First-principles data

With PBE, we obtain for Lu₃Al (P-62m, #189) (element: Al) an electric field gradient Vzz at the Al site of 2.81 10²¹ V/m², an aluminum quadrupole asymmetry parameter of 0.00, a ²⁷Al quadrupolar coupling constant of 9.97 MHz and a ²⁷Al NQR frequency (±3/2 ↔ ±5/2) of 2.99 MHz.